{"formula": "Fe2CoAlC", "sg": "P4/mmm", "xc": "r²SCAN", "absorption cross section per particle volume (C_abs/V) for a small sphere immersed in water, 400 to 700 nm [μm²/μm³]": 14, "absorption cross section per particle volume (C_abs/V) for a small sphere immersed in water, 700 to 1350 nm [μm²/μm³]": 6.2}
{"formula": "pre-perovskite TiPbO3", "case": "missing Pb atom, optimal growth conditions for forming the defect", "xc": "r²SCAN with HSE06 band edges", "remark": "further charges may be stable", "energy of defect formation with the Fermi level at the gap centre [eV]": 1.32}